Calculated properties

- ZrS<sub>3</sub> (zirconium sulfide) (P2<sub>1</sub>/m, No. 11), neutral Zr vacancy (V<sub>Zr</sub>), Zr-rich chemical potentials: r2SCAN+rVV10 total magnetic moment change ΔM 0.0 μB
- MgNb2O6 (Pbcn), neutral Mg vacancy, Mg-rich: DFT-r2SCAN total magnetic moment change ΔM 0.0 μB
- In(TeO<sub>3</sub>)Cl (P2<sub>1</sub>/c, No. 14), neutral Te vacancy (V<sub>Te</sub>), Te-rich chemical potentials: r2SCAN+rVV10 total magnetic moment change ΔM 0.0 μB
- Hg<sub>2</sub>CdZnS<sub>4</sub> (mercury cadmium zinc sulfide) (I-42m, No. 121), neutral Hg vacancy (V<sub>Hg</sub>), Hg-rich chemical potentials: DFT-r2SCAN total magnetic moment change ΔM 0.0 μB
- Sc2O2(SeO3) (P21/c), neutral Se vacancy, Se-rich: DFT-r2SCAN total magnetic moment change ΔM 0.0 μB
- Ba<sub>3</sub>Mn<sub>2</sub>O<sub>8</sub> (barium manganese oxide) (R-3m, No. 166), neutral Mn vacancy (V<sub>Mn</sub>), Mn-rich chemical potentials: r2SCAN+U (remark: ends as another defect, in which one O atom has moved into the empty site) total magnetic moment change ΔM 1 μB
- Ti<sub>4</sub>O<sub>5</sub> (titanium oxide) (I4/m, No. 87), neutral Ti vacancy (V<sub>Ti</sub>), Ti-rich chemical potentials: r2SCAN+U total magnetic moment change ΔM 2 μB
- SrTiSi<sub>2</sub>O<sub>7</sub> (Cmcm, No. 63), neutral Si vacancy (V<sub>Si</sub>), Si-rich chemical potentials: DFT-r2SCAN total magnetic moment change ΔM 0.0 μB